- Ga2Zn2Au2Ca (R-3m): r2SCAN Ca-site Vzz -0.01 ×10²¹ V/m², Zn-site Vzz -1.05 ×10²¹ V/m², Zn quadrupolar asymmetry parameter ηQ 0.00, magnitude of the Zn quadrupole coupling constant 3.09 MHz, position of the highest-frequency peak in the zinc NQR spectrum 0.928 MHz, Ga-site Vzz 13.4 ×10²¹ V/m²
- Mn2Ba2OSe2F2 (I4/mmm), F vacancy (V_{F}) diffusion, ion charge: -1, path: the easiest: HSE06 on a learned potential's paths migration barrier 0.43 eV
- CoMn3 (P6_3/mmc), P = 2 GPa: HSE06 calculated bandgap 0.00 eV
- AlCdGd3S7 (P6_3): HSE06 calculated Eg (direct) 3.31 eV
- C9H15CoNO7P2 (Cc): r2SCAN+rVV10 bulk modulus B0 29 GPa
- aluminum(111) on ScAlN2(110) [wurtzite (10-10)], fit 3: r2SCAN+rVV10 (remark: this method failed a lab check: work of separation) work of interfacial separation 1.84 J m⁻²
- TiPd12In3 (P4/mmm): r2SCAN absorptive part ε2 of the interband dielectric function averaged from 800 to 2500 nm 40
- MgCd5Se4Te2 (P3m1), ε_[11-20] = -0.8%, uniaxial: PET-OMAD-S (machine-learned potential) strain energy Es 0.232 meV per atom, stress along the uniaxial loading direction (positive for tension) -0.310 GPa
- Li2PbUBr8 (P-1): r2SCAN+U unsigned on-site spin magnetic moment (U, w/ SOC) 1.83 Bohr magnetons, total spin moment (SOC included) 1.90 μB per formula unit
- amorphous Nb0.8Ca0.2O2.2 deposited on gallium nitride: r2SCAN (remark: a learned potential made the glass) density of the dielectric 3.42 g/cm³, gate dielectric optical permittivity ε_opt 3.33
- C8H13ClN2O4Pd (P2_1/m): r2SCAN+rVV10 electron band mass 28.00 m0
- film of silver(111) on hafnium monosilicide (111) (FeB structure): r2SCAN+rVV10 work of separation (WoS) 2.25 J m⁻², W_adh (upper limit 2 × metal surface energy) 2.25 J m⁻², θc 36 °, equilibrium interface separation deq 1.52 angstrom
- ZrSc3Sb2 (P-4m2): MS2 D(E) averaged from about 0.2 eV below to about 0.2 eV above EF 0.791 states/eV per atom
- P212121 Ag2GeO3(001) on Pm-3m CsCl(110): r2SCAN+rVV10 with HSE06 band edges valence band offset (film relative to the substrate) 1.94 eV, conduction band offset (film relative to the substrate) -3.41 eV
- Ba2SmReO6 (Fm-3m): r2SCAN (remark: 4f levels left out) calculated energy gap including spin-orbit interaction 0.00 eV
- Ba2Cu2O3 (C2/m): r2SCANh V/N 21.1 Å^3/atom